At the r2SCAN+U level, Cr2W3O12 (space group R-3, #148) shows an energy offset ΔE to the next same-spin valence band of 0.00 eV.

At the r2SCAN+rVV10 level, K3NpSb2Se6 (space group C2/m, #12) shows an energy offset ΔE to the next same-spin valence band of 0.10 eV.

At the r2SCAN level, 6H-perovskite Ba3BiRu2O9 shows an energy offset ΔE to the next same-spin valence band of 0.00 eV.

According to r2SCAN+U+rVV10, Rb2LiMnBr5 (space group Cmc21) has an energy offset ΔE to the next same-spin valence band of 0.00 eV.